| Formula | Space group | Method | (001)[100] ideal shear strength [GPa] | γ at τ<sub>max</sub> [%] |
|---|---|---|---|---|
| TiMn<sub>2</sub>O<sub>4</sub> | No. 95 | r²SCAN+U | 15.01 | 25 |